Calculations on C$_{2}$H$_{5}$LiO$_{2}$ (Pbca, no. 61) with r2SCAN+rVV10 yield a m$_{e}$* of 2.80 mₑ. With HSE06 hybrid DFT, we obtain for the Ni interstitial in a-HfSiO$_{4}$ (mean across sites) (remark: this method missed its lab check; a learned potential made the glass) a vertical level position in the gap measured from E$_{V}$, charge change +2 to +1 of 4.49 eV, a vertical defect level below E$_{c}$, charge state +2 to +1 of 1.45 eV, a vertical level position in the gap measured from E$_{V}$, charge change +1 to +2 of 1.35 eV, a vertical defect level below E$_{c}$, charge state +1 to +2 of 4.59 eV, a vertical level position in the gap measured from E$_{V}$, charge change 0 to +1 of 2.96 eV and a vertical defect level below E$_{c}$, charge state 0 to +1 of 2.98 eV.